At the r2SCAN+rVV10 level, monoclinic C10H8Cl2N2OPb (C2, #5) shows a density of 2.55 g/cm³.
According to r2SCAN, tetragonal ZrNbSn (I4/mmm, #139) has an interband ε2 (3 eV) of 14 and an interband ε2 (5 eV) of 9.8.
According to PBE0, the In vacancy next to Ti substituting for In in bixbyite In2O3 has a binding energy (positive if they attract) (Ti_In(+1) + v_In(-3) → Ti_In–v_In(-2)) of 1.56 eV.
According to r2SCAN shifted to the HSE06 gap, trigonal RbInHfF6 (P-31c, #163) has a refractive index at long wavelengths of 1.66, an electronic permittivity of 2.77, a refractive index at 589 nm of 1.72, a birefringence at long wavelengths of 0.146, a birefringence at 589 nm of 0.243 and a Abbe number of 12.
At the r2SCAN level, tetragonal TiTaCu2Si4 (P4mm, #99) shows an interband ε2 (0.5 eV) of 24, an interband ε2 (0.75 eV) of 25, an interband ε2 (1 eV) of 26, an interband ε2 (1.25 eV) of 27, an interband ε2 (1.5 eV) of 25 and an interband ε2 (2 eV) of 29.
According to r2SCAN, CoRhIr2 (Cm) has an electrons per atom (filled shells, Co 3d) of 7.6, a band centre from the Fermi level (filled shells, Co 3d) of -2.63 eV, an electrons per atom (filled shells, Rh 4d) of 8.2, a band centre from the Fermi level (filled shells, Rh 4d) of -3.31 eV, an electrons per atom (filled shells, Ir 5d) of 7.9 and a band centre from the Fermi level (filled shells, Ir 5d) of -3.77 eV.
At the r2SCAN level, cubic NbWMo2 (Fm-3m, #225) shows a states at Fermi level with spin-orbit coupling of 0.49 per eV per atom.
According to r2SCAN, tetragonal ZrPt5Zn4 (P4/mmm, #123) has an energy of formation of -0.70 eV/atom.
According to r2SCAN, HfTi2Ir (Immm) has a bulk modulus of 156 GPa.
According to r2SCAN+U, triclinic CaNiMoO6 (P-1, #2) has a volume of 12.0 Å³/atom.
According to r2SCAN, Mg3As2 (Ia-3) has a shear modulus of 30.8 GPa, a Young's modulus of 77.8 GPa, a Poisson ratio of 0.26, a density of 3.13 g/cm³, a hydrostatic bulk modulus of 54.5 GPa and a universal anisotropy index of 0.28. When it is measured, the density is 3.165 g/cm³ (D5_3).
According to r2SCAN with HSE06 band edges, Cl substituting for O in tetragonal Y2Mo3O12 (P-421m, #113) (Wyckoff position 8f (0.04, 0.81, 0.1), at the chemical potential limit most favorable to the defect) has a formation energy with Fermi level at valence band top (charge +1) of -2.02 eV, a formation energy with Fermi level at valence band top (charge 0) of 1.98 eV and a formation energy with Fermi level at valence band top (charge -1) of 7.54 eV.
According to HSE06, orthorhombic In4AlP3Sb2 (Imm2, #44) (at a pressure of 6 GPa) has a calculated band gap of 1.05 eV.
According to r2SCAN, hexagonal CaInGa4 (P6/mmm, #191) has a unscreened plasma energy of free electrons of 6.80 eV, a least unscreened plasma energy over polarisations of 5.00 eV, a lowest plasmon of 12.85 eV, a plasmonic quality −ε1/ε2 at 633 nm of 0.89, a sunlight absorbed by an opaque piece of 21 % and a daylight through a 10 nm film of 11 %.
According to GW (G0W0@r2SCAN), tetragonal Zn5Al2S8 (I-4m2, #119) has a calculated band gap of 4.09 eV.
At the r2SCAN+rVV10 level, rhombohedral GaSn4Sb5 (R3m, #160) shows a mean Bader charge (Ga) of 0.38 e, a mean Bader charge (Sn) of 0.32 e and a mean Bader charge (Sb) of -0.33 e.
According to HSE06, Na2UZrN4 (P2/m) has a calculated least direct gap of 2.35 eV, a calculated band gap with spin-orbit coupling of 2.01 eV and a calculated least direct gap with spin-orbit coupling of 2.29 eV.
At the r2SCAN + SOC level, electron transport in orthorhombic BeSiN2 (Pna21, #33) shows a Seebeck coefficient at 900 K (doping 1e+18 per cm³) of -624 μV/K, a Seebeck coefficient at 900 K (doping 1e+19 per cm³) of -426 μV/K, a Seebeck coefficient at 900 K (doping 1e+20 per cm³) of -240 μV/K and a Seebeck coefficient at 900 K (doping 1e+21 per cm³) of -122 μV/K.
According to HSE06, monoclinic MgV3O8 (P21/c, #14) has a calculated least direct gap of 2.94 eV.
At the r2SCAN level, orthorhombic Ca3TeO4Br2 (Amm2, #38) shows a hole mass (along b) of 2.4 m_e, a hole mass (along a) of 2.8 m_e and a hole mass (along c) of 11 m_e.
At the r2SCAN+rVV10 level, amorphous B–N (67 at.% B and 33 at.% N, 3.014 g/cc) (remark: a learned potential made the glass) shows a Young's modulus of 542.519 GPa, a mean coordination of 4.403, a mean bond length of 1.640 Å, a formation energy of -0.457 eV/atom and a pressure of 9.884 GPa.
At the r2SCAN level, tetragonal Pd5Ag4Au (P4/mmm, #123) shows an interband ε2 (3 eV) of 11 and an interband ε2 (5 eV) of 4.6.
According to r2SCAN+rVV10, a cubic YB12(100)/monoclinic Ir4Si5(001) stack has a work of separation of 2.79 J/m², a shortest distance across of 1.93 Å and a contact potential of 0.852 eV.
According to PBEsol+SOC, TiMoSi3C5 (P3m1) has a density of states within about 0.2 eV of the Fermi level of 0.329 states/eV per atom.